Calculated properties

At the r2SCAN level, IrSi3P3 (P1) shows an elastic modulus c45 of -15.3 GPa, an elastic modulus c46 of 13.5 GPa and an elastic modulus c56 of 12.9 GPa.